LiGeNO in R3m, no. 160 | PET-OMat-S (machine-learned potential) | lowest optical phonon at the zone centre (negative if imaginary) 190.3 cm⁻¹ | mean lattice thermal conductivity at 300 K 56.62 W/(m K) | lattice thermal conductivity across the c axis at 300 K 75.97 W/(m K) | lattice thermal conductivity along the c axis at 300 K 17.93 W/(m K) | mean lattice thermal conductivity at 300 K with a single isotope of each element 64.45 W/(m K)
Ba5In in P4/mmm, +2.4% biaxial strain in the (100) plane, other dimensions held | r2SCAN | lowest optical phonon at the zone centre (negative if imaginary) 18.76 cm⁻¹
AlAsGeSe in P3m1, no. 156, using the AlAsSiSe cell parameters | HSE06+D3 | lowest optical phonon at the zone centre (negative if imaginary) 63.12 cm⁻¹
Ag2CdSiSSe3 in Cm | PBEsol | lowest optical phonon at the zone centre (negative if imaginary) 29.07 cm⁻¹
CuHg$_{2}$InSe$_{4}$ in I$\bar{4}$, no. 82 | SevenNet-0 (machine-learned potential) | lowest optical phonon at the zone centre (negative if imaginary) 25.05 cm⁻¹
Al$_{4}$NAs$_{2}$Sb in I$\bar{4}$, no. 82 | LDA | lowest optical phonon at the zone centre (negative if imaginary) 100.5 cm⁻¹
A15 V$_{3}$Au | HSE06 | lowest optical phonon at the zone centre (negative if imaginary) 101.4 cm⁻¹
ZrSn$_{2}$O$_{6}$ in P$\bar{3}$1m, no. 162, using the ZrGe$_{2}$O$_{6}$ cell parameters | rigid-ion Morse (force field) | lowest optical phonon at the zone centre (negative if imaginary) 127.2 cm⁻¹
In4SbPBi2 in I-4 | MACE-MPA-0 (machine-learned potential) | lowest optical phonon at the zone centre (negative if imaginary) 34.97 cm⁻¹
Sn$_{4}$PbSi$_{3}$ in R3m, no. 160 | r2SCAN | lowest optical phonon at the zone centre (negative if imaginary) 31.21 cm⁻¹
YTeF in R-3m | PBEsol | lowest optical phonon at the zone centre (negative if imaginary) 29.07 cm⁻¹
VFe2Rh in I4/mmm | PBEsol (remark: doubtful) | lowest optical phonon at the zone centre (negative if imaginary) 167.7 cm⁻¹
Sr$_{2}$IrH$_{5}$ in I4mm, no. 107, +3.6% axial strain in the [001] direction | HSE06 | lowest optical phonon at the zone centre (negative if imaginary) 108.7 cm⁻¹
TiAgF6 in P-1 | HISS | lowest optical phonon at the zone centre (negative if imaginary) 44.81 cm⁻¹
InB$_{3}$N$_{4}$ in Pm, no. 6 | PET-MAD-S 1.6 (machine-learned potential) | lowest optical phonon at the zone centre (negative if imaginary) 145.9 cm⁻¹
dititanium nitride in P$\bar{3}$1m, no. 162 | PBEsol | lowest optical phonon at the zone centre (negative if imaginary) 174.7 cm⁻¹ | resistivity from phonons at 300 K (in the basal plane) 93.72 μΩ cm | resistivity from phonons at 300 K (along c) 82.03 μΩ cm | electron-phonon coupling constant λ 0.513 | electrons' mean free path at 300 K 2.262 nm